DFT results

compound	symmetry	system	method	mean NN distance [Å]	minimum first-shell distance around Zr [Å]	maximum first-shell bond length around zirconium [Å]
ordered ZrSiTe0.5Se0.5	P4mm, No. 99	+2% (110) biaxial strain, out-of-plane dimension fixed	r2SCAN meta-GGA	2.736	2.773	2.970